* CaCr4C4 in I4/m: revTPSS density ρ 5.15 g/cm3, N(EF) 0.55 per eV per atom
* Ag2Al2SSe3 in C2, (20-1)-oriented surface, Se termination above Al, from the bulk band edges: hybrid DFT (HSE06) surface ionization potential (IP) 6.57 eV
* 4H-SiC covered by amorphous Sr0.7Tb0.3O1.15: r2SCAN with hybrid band edges (remark: a learned potential made the glass; 4f levels left out) hole injection barrier 1.896 eV
* Ag12Ga3Mg in P4/mmm: DFT (r2SCAN) atomic volume 17.1 A^3/atom
* B2K2O6Zr in R-3m, Nd_K defect: r2SCAN with HSE06 band edges (remark: further charges may be stable) zero-phonon line (ZPL) for hole capture at q = +1 4.31 eV, dFC (hole capture, initial charge state +1) 1.05 eV, mean phonon energy of the q → q + 1 hole-capture transition with q = +1 77 meV, lower bound on the HR factor for hole capture at charge +1 13.8, classical barrier for nonradiative hole capture in charge state +1 2.52 eV, Eem (radiative h⁺ capture, initial charge +1) 3.26 eV
* SrIrGa2 in Pmmn: DFT (r2SCAN) n(Ir 5d) per atom summed over filled states 8.2, band center ε_5d − EF of occupied Ir states -2.61 eV, n(Ga 4s) per atom summed over filled states 1.2, band center ε_4s − EF of occupied Ga states -6.72 eV, n(Ga 4p) per atom summed over filled states 2.3, band center ε_4p − EF of occupied Ga states -3.28 eV
* AsO3Rb3 in P2_13: DFT (r2SCAN) EFG tensor eigenvalue Vzz for As -20.9 ×10²¹ V/m², As-site field-gradient asymmetry parameter 0.00, As quadrupolar coupling constant CQ (absolute value) 157 MHz, maximum arsenic nuclear quadrupole resonance (NQR) frequency 78.5 MHz, EFG tensor eigenvalue Vzz for O 9.48 ×10²¹ V/m², O-site field-gradient asymmetry parameter 0.10
* N2SiTi3 in P6_3/mmc, dilute B_N defect: DFT (r2SCAN) ΔH_sol at saturation 0.87 eV, volume difference relative to the pure host 3.9 Å³ per solute atom
* ordered Hg0.2Mg0.8S in I-4m2: r2SCAN+D4 atomic volume 23.1 A^3/atom
* Sr2PbO4-type dicadmium stannate, (100) in-plane biaxial strain of -2.4%: rev-vdW-DF2 theoretical E_gap 0.64 eV
* dimanganese boride in I4/mcm, (100)-oriented surface, film thickness 7.5 Å: DFT (PBEsol) (remark: doubtful) surface energy per unit area 4.10 J/m^2
* Eu3Ga8 in Immm: DFT (r2SCAN) mean net atomic charge of Eu from Bader analysis 1.32 e, mean net atomic charge of Ga from Bader analysis -0.49 e
* Al5Ba5Ge in P-6m2: DFT (r2SCAN) avg. Bader vol. (Ba) 30.8 Å^3, avg. Bader vol. (Al) 27.7 Å^3, avg. Bader vol. (Ge) 53.9 Å^3
* Ir6Sc5Ta in Immm: DFT (r2SCAN) D(EF) with spin-orbit interaction 0.29 per eV per atom, cohesive energy including spin-orbit coupling 6.49 eV/atom
* Ga2Ta3 in P4/mbm: DFT (r2SCAN) density ρ 13.80 g/cm3, E_compound − E_competing phases -40 meV/atom, crystal binding energy relative to isolated atoms 6.23 eV/atom, N(EF) 0.29 per eV per atom
* C14H14CdN2O5 in P-1: r2SCAN+rVV10 hull distance 149 meV/atom, crystal binding energy relative to isolated atoms 4.97 eV/atom, density ρ 1.98 g/cm3